| Crystal | Symmetry | Method | Result |
|---|---|---|---|
| B$_{6}$Mn$_{3}$Pr$_{4}$ | R$\bar{3}$m, #166 | PBE | unit-cell volume (hexagonal axes, Z = 3) 604.1 Å³ |
| 1T-Te$_{2}$Ti | - | r2SCAN+rVV10 | conventional cell volume 81.96 Å³; number of formula units Z 1 |